{"compound": "SrCaSnPbTe4", "space_group": "P2/m", "method": "PBEsol", "remark": "without LO-TO splitting", "highest optical phonon frequency at Γ [1/cm]": 166}
{"compound": "Nb2Ta", "space_group": "C2/m", "system": "+0.5% [100] uniaxial strain", "method": "r²SCAN", "remark": "without LO-TO splitting", "highest optical phonon frequency at Γ [1/cm]": 191}
{"compound": "SrN6", "space_group": "P21/m", "system": "+0.5% [100] uniaxial strain", "method": "HSE06+BSE", "binding energy of the first direct exciton [eV]": 2.508, "spectral reflectance at 589 nm [%]": 8.453, "RI at 589 nm": 1.820}
{"compound": "CeCu6O8Cl", "space_group": "Fm-3m", "method": "r²SCAN", "V/N [Å^3/atom]": 12.4}
{"compound": "Pr2Co2Al", "space_group": "Immm", "method": "r²SCAN", "N(EF) [per eV per atom]": 0.57}
{"compound": "Ti3SiC2(0001)/LaTaO4(001) junction", "method": "r2SCAN+rVV10", "remark": "this method failed a lab check: work of separation", "interface separation energy [J/m²]": 1.92}
{"compound": "Ca4BiNSe", "space_group": "Cmcm", "method": "r2SCAN+rVV10", "E_hull [meV/atom]": 92, "cohesive energy of the solid [eV per atom]": 4.17, "D_calc [g/cm3]": 4.41, "formation enthalpy with spin-orbit coupling [eV per atom]": -1.460}
{"compound": "PbHf5C3Ge3", "space_group": "P3m1", "method": "r²SCAN", "density of electronic states g(E) within roughly 0.4 eV on either side of the Fermi level [states/eV per atom]": 0.498}
{"compound": "YScS3", "space_group": "Cmcm", "method": "evGW0", "calculated electronic band gap [eV]": 1.88}
{"compound": "LuSe2", "space_group": "C2/m", "method": "r²SCAN", "ΔEf [eV per atom]": -1.68}
{"compound": "MoReS3Te", "space_group": "Pmn21", "system": "2D form, 2 layers thick", "method": "rVV10", "cleaving energy [J/m²]": 0.53}
{"compound": "AgNi(CO3)2", "space_group": "C2/c", "system": "(11-1) face, O-terminated, with O and Ag beneath", "method": "r2SCAN+U", "shift of the outer O atoms toward the vacuum, relative to the slab midplane [Å]": 0.41}
{"compound": "MnPd6Ag", "space_group": "P4/mmm", "method": "r²SCAN", "plasma energy [eV]": 4.62, "root-mean-square Fermi velocity [×10⁵ m/s]": 3.69, "ρλ [×10⁻¹⁶ Ω m²]": 11.1, "minimum unscreened plasma frequency [eV]": 4.12, "max. plasma freq. [eV]": 4.85, "ρ × λ (best axis) [×10⁻¹⁶ Ω m²]": 10.2}
{"compound": "YAuSb", "space_group": "P3m1", "method": "r2SCAN+rVV10", "imaginary part of the interband dielectric function at 0.5 eV": 0.97, "imaginary part of the interband dielectric function at 0.75 eV": 4.1, "imaginary part of the interband dielectric function at 1 eV": 10, "imaginary part of the interband dielectric function at 1.25 eV": 15, "imaginary part of the interband dielectric function at 1.5 eV": 18, "imaginary part of the interband dielectric function at 2 eV": 15}
{"compound": "glassy aluminum boron oxynitride (Al0.53B0.47O1.186N0.209)", "method": "r2SCAN+rVV10", "remark": "a learned potential made the glass", "material density [g/cm3]": 2.614, "Young's modulus [GPa]": 109.674, "average cation CN": 3.802, "mean bond length [Å]": 1.663, "formation energy [eV per atom]": -2.589}
{"compound": "Cs2LiRhH6", "space_group": "P-3m1", "method": "r²SCAN", "effective mass of electrons [m_0]": 0.82}